Computed values

Compound & Symmetry & Method & Result \\
\hline
MnTi3O4F6 & Fm-3m & PBE+U & cell volume V 1098 Å³; number of atoms in the cell 112; volume per atom 9.800 Å³ \\
Na4CrRh3S8 & #166 & DFT-r2SCAN & volume of the conventional unit cell (hexagonal axes, 48 atoms) 849.6 Å³ \\
Zn2VN3 & #36 & DFT-r2SCAN & conventional cell volume 275.0 Å³; number of atoms in the cell 24 \\
SrZr3CS5 & #36 & DFT-r2SCAN & conventional cell volume (Z = 4) 843.2 Å³; volume per atom 21.08 Å³ \\
CBrN & P4/nmm & r2SCAN+D3(BJ) & unit cell volume (6 atoms) 135.7 Å³ \\
NaHoAl4C4 & #164 & DFT-r2SCAN & cell volume 129.3 Å³; number of atoms in the cell 10; volume per atom 12.93 Å³ \\
ZrSiTe & P4/nmm & PET-OMAD-S (machine-learned potential) & volume of the unit cell (Z = 2) 125.3 Å³ \\
MnNi3S4 & #215 & MACE-MPA-0 (machine-learned potential) & unit cell volume (Z = 1) 140.6 Å³ \\
CrVO4-type AlPO4 & - & DFT-r2SCAN & unit cell volume 231.8 Å³; number of formula units Z 4 \\
CdTi2Cl6 & C2 & r2SCAN+U+rVV10 & volume of the conventional unit cell (18 atoms) 428.4 Å³; volume per atom 23.80 Å³ \\
Hf7ZrO16 & P-1 & r2SCAN+rVV10 & unit cell volume 549.6 Å³; number of formula units Z 2 \\
KAuI2 & #12 & MS-B86bl & volume of the conventional unit cell (Z = 2) 500.5 Å³ \\
RbTlO2 & #166 & DFT-HSE06 & cell volume V (hexagonal axes) 199.9 Å³; number of atoms in the cell 12 \\
PtCdSeTe & P4/mmm & r2SCAN+SOC & cell volume 89.09 Å³; number of formula units Z 1 \\
PdCuBe2 & Fm-3m & DFT-PBE & volume of the conventional unit cell 170.6 Å³; number of formula units Z 4 \\
LaInO & #129 & DFT-r2SCAN & volume of the unit cell 143.4 Å³; number of formula units Z 2 \\
SrSi6ON8 & #44 & DFT-r2SCAN & unit cell volume (32 atoms) 379.8 Å³; volume per atom 11.87 Å³ \\
pyrite-type RuS2 & - & DFT-r2SCAN & unit cell volume (12 atoms) 178.7 Å³ \\
YAuZn & #44 & DFT-r2SCAN & unit-cell volume 246.4 Å³; number of atoms in the cell 12 \\
cubic BaZrO3 & #221 & LAK & unit cell volume 76.25 Å³; number of atoms in the cell 5 \\
MgO & Fm-3m & revPBE+D3(BJ) & unit cell volume (8 atoms) 73.87 Å³; volume per atom 9.234 Å³ \\
CsNbPo3 & P63/mmc & r2SCAN+rVV10 & unit-cell volume (10 atoms) 371.8 Å³; volume per atom 37.18 Å³ \\
Li2CdPb & #216 & DFT-r2SCAN & conventional cell volume (Z = 4) 330.9 Å³ \\
In7NP6 & #44 & PET-MAD-S 1.6+D3(BJ) (machine-learned potential) & cell volume V 662.5 Å³; number of atoms in the cell 28 \\